Computed values

crystal  symmetry  case  functional  remark  result
La2Au3Zn4Ga  P-4m2  -  r²SCAN  -  Au–Zn nearest-neighbor distance 2.56 Å; Zn–Ga nearest-neighbor distance 2.59 Å; La–Zn nearest-neighbor distance 3.32 Å
cubic TbH2  -  -  r²SCAN  -  ⟨q_Bader⟩(Tb) 1.63 e; ⟨q_Bader⟩(H) -0.81 e
ScIn(BO3)2  R-3, rhombohedral  V_B  r2SCAN with HSE06 band edges  -  number of unpaired electrons in the +2 charge state 1; number of unpaired electrons in the +1 charge state 0.00; number of unpaired electrons in the -2 charge state 1; number of unpaired electrons in the -3 charge state 0.00
La2Rh4AsP3  P-4m2, tetragonal  -  r²SCAN  -  G 58.5 GPa; Young's modulus 155 GPa; negative ratio of transverse to axial strain 0.33; mass density 8.19 g/cm³; bulk modulus (K) 146 GPa; A_U 0.54
Cu2GaAlS2Se2  C2, monoclinic  -  r²SCAN  -  orientationally averaged effective hole mass (harmonic average) 0.521 m_e
Al0.8La0.2O1.5/4H-SiC heterojunction  -  -  r2SCAN with hybrid band edges  a learned potential made the glass  valence-band offset ΔE_v (hole barrier) 2.513 eV
RuRh4Pt4  I4/mmm  -  r²SCAN  -  calculated band-gap energy 0.0 eV
amorphous Mo0.47W0.2N0.33  -  -  r²SCAN  a learned potential made the glass; not converged  thermoelectric power at 300 K -1.5 μV/K
BaSO4  Pnma  at 300 K  r²SCAN  -  isochoric volumetric heat capacity 1.93 MJ/(m³ K)
Mn2FeAs  F-43m, cubic  (110) facet, 10.0 Å film  LDA  doubtful  density of states within about 0.2 eV of the Fermi energy 0.862 states/eV per atom; electron spin polarization in an energy window around E_F 51.62 %; max. atomic spin moment m_s 2.856 Bohr magnetons
C10H12I4N2Pb  P2_1/c, monoclinic  -  r2SCAN+rVV10  -  slope of E_g versus pressure -152 meV/GPa; calculated bandgap volume deformation potential α_V 2.32 eV; calculated change in the smallest direct energy gap per unit volumetric strain 2.32 eV; bulk modulus (K) 15.3 GPa
KHIF  Cm, monoclinic  -  r2SCAN+rVV10 shifted to the HSE06 gap  -  threshold energy for direct absorption of 1 per micrometer 5.31 eV; calculated offset of the absorption onset above the band gap 0.04 eV; threshold energy for direct absorption of 10 per micrometer 6.07 eV; α_dir(589 nm) 0.00 per μm; limiting efficiency of a 0.5-micrometre-thick solar cell based on the direct absorption spectrum 0.0 %
BiAsSe3  P2_1/m, monoclinic  positive charge carriers (holes)  r2SCAN with spin–orbit coupling  The undoped crystal's own electrons and holes change the coefficient by 10 μV/K or more up to 10¹⁸ per cm³ at 300 K, up to 10¹⁹ at 600 K and up to 10²⁰ at 900 K, and the second set's often at heavier doping and lower temperature too. Those values hang on the gap, and on giving electrons and holes the same relaxation time. r2SCAN usually makes a gap too narrow. HSE06 gives these bands a gap of 0.30 eV  absolute Seebeck coefficient S(T = 600 K) at doping level N = 1e+18 cm⁻³ 58 μV/K; absolute Seebeck coefficient S(T = 600 K) at doping level N = 1e+19 cm⁻³ 166 μV/K; absolute Seebeck coefficient S(T = 600 K) at doping level N = 1e+20 cm⁻³ 160 μV/K; absolute Seebeck coefficient S(T = 600 K) at doping level N = 1e+21 cm⁻³ 69 μV/K
CaAs2S4  P1, triclinic  -  r2SCAN and r2SCAN+rVV10  signs depend on the cell's orientation  Pockels coefficient r52 1.09 pm/V; Pockels coefficient r62 0.75 pm/V; Pockels coefficient r43 -0.74 pm/V; Pockels coefficient r61 0.68 pm/V; Pockels coefficient r63 0.61 pm/V; Pockels coefficient r41 0.15 pm/V
Co6Pd2C  P4/mmm  double counting: fixed, bands: r2scan, kelvin: 600  r2SCAN+DMFT at 600 K with a fixed double counting  -  share of the density of states projected onto magnetic ions at the poorer gap edge in dynamical mean-field theory (0 if there is no gap or a wide band sets it) 0.00 %; average long-lived magnetic moment of the Co atoms from DMFT 0.99 Bohr magnetons
CuGaZrSe3  Cmcm  -  r2SCAN shifted to the HSE06 gap  -  calculated offset of the absorption onset above the band gap 0.11 eV; threshold energy for direct absorption of 10 per micrometer 2.03 eV; α_dir(589 nm) 11 per μm; limiting efficiency of a 0.5-micrometre-thick solar cell based on the direct absorption spectrum 27.5 %